DFT results

According to hybrid DFT (HSE06), BaNi₃FeO₈ (C2/m, No. 12) has a theoretical energy band gap of 2.06 eV.

At the DFT (r2SCAN) level, LaCdSbO (P4/nmm, No. 129) shows a ΔE(VB1–VB2) of 0.00 eV.